Simulation summary

- NbRu5 (Cmmm): r²SCAN+rVV10 unit cell volume (12 atoms) 169.9 Å³, volume per atom 14.16 Å³
- LiBiBr6 (R-3): WC cell volume V (hexagonal axes) 691.0 Å³, number of formula units Z 3
- Ca2Fe3O8 (P-1): r²SCAN+U unit cell volume 157.2 Å³, number of atoms in the cell 13, volume per atom 12.09 Å³
- ZrSbSe (Immm): DFT-r2SCAN volume of the unit cell 283.1 Å³, number of atoms in the cell 12
- SnCSi6 (R3m): DFT (LDA) volume of the unit cell (hexagonal axes, 24 atoms) 434.3 Å³
- Kurrol's salt (sodium metaphosphate) (P21/c): DFT-r2SCAN unit cell volume (40 atoms) 512.0 Å³
- barium aluminum niobium oxide BaAl2NbO6 (I-42m): CHGNet 0.3.0 (machine-learned potential) volume of the unit cell 222.8 Å³, number of atoms in the cell 20
- strontium bismuth hydride Sr2BiH2 (I4/mmm): DFT-PBEsol volume of the conventional unit cell (10 atoms) 226.1 Å³, volume per atom 22.61 Å³